Calculations on HfNi₁₂Zn₃ [P4/mmm, No. 123] with DFT-r2SCAN yield a net spin moment with SOC of 4.38 μB per formula unit. Calculations on Ta₅CrRu₄ [P4/mmm, No. 123] with DFT-r2SCAN yield a net spin moment with SOC of 0.50 μB per formula unit. With DFT-r2SCAN, we obtain for Mn₃Sn [Fm3̄m, No. 225] a net spin moment with SOC of 3.38 μB per formula unit. Calculations on La₈IrPt₂ [C2/m, No. 12] with DFT-r2SCAN yield a net spin moment with SOC of 1.08 μB per formula unit.